Computed values

C5A3 (Ca₅Al₆O₁₄), valence-band holes | r2SCAN + SOC (remark: The holes are so heavy that they may hop rather than move in bands, which the calculation assumes) | (PF/τ)_max (300 K) 3.9 ×10¹⁰ W/(m K² s) | (PF/τ)_max (600 K) 4.8 ×10¹⁰ W/(m K² s) | (PF/τ)_max (900 K) 4.8 ×10¹⁰ W/(m K² s)
Hg3BeS4 (I-42m), holes | HSE06 + SOC | largest ratio of power factor to scattering time at 300 K with a thermopower of at least 100 μV/K in magnitude 16 ×10¹⁰ W/(m K² s)